Calculated properties

Zn (R-3m, no. 166) by PBE → volume of the unit cell (hexagonal axes, 3 atoms) 46.77 Å³, volume per atom 15.59 Å³
Mg₇Ta₆O₁₅ (Pm-3n, no. 223) by r2SCAN → cell volume 615.4 Å³, number of formula units Z 2, volume per atom 10.99 Å³
cubic perovskite BaNbO3 (Pm-3m) by r2SCAN → volume of the conventional unit cell (5 atoms) 68.95 Å³
InAl₂As₃ (P3m1, no. 156) by PET-OMat-S (machine-learned potential) → cell volume V (6 atoms) 152.7 Å³
SrPt₃B (P4mm, no. 99) by r2SCAN → conventional cell volume (Z = 1) 82.71 Å³, volume per atom 16.54 Å³
BaAl₂ (Fd-3m, no. 227) by PET-OMat-S (machine-learned potential) → cell volume 622.9 Å³, number of formula units Z 8
Zr2Ge (P-62m) by PBEsol → volume of the conventional unit cell 177.7 Å³, number of formula units Z 3
YZnIn₂ (P4/nmm, no. 129) by r2SCAN → unit cell volume 184.2 Å³, number of formula units Z 2